Calculated properties

platinum silicide [I4/mcm]
functional: r2SCAN
NN Pt–Si separation: 2.42 Å

PuCrNaO6 [P2_1/c]
functional: r2SCAN
formation energy relative to the convex hull: 12 meV/atom
cohesive energy (E_coh): 5.14 eV/atom
crystallographic density D_x: 5.33 g/cm^3
formation energy per atom including spin-orbit coupling: -2.396 eV/atom